Simulation summary

With r2SCAN, we obtain for Nb$_{3}$Co$_{3}$C (Fd$\bar{3}$m, No. 227) a modulus of elasticity in shear of 88 GPa. With r2SCAN, we obtain for Mg$_{2}$Ag$_{3}$Zn$_{2}$ (C2/m, No. 12) a modulus of elasticity in shear of 25.9 GPa, a Young's modulus of 70.0 GPa, a ν of 0.35, a crystallographic density D$_{x}$ of 7.14 g/cm^3, a B of 79.8 GPa and a universal anisotropic index of 7.4.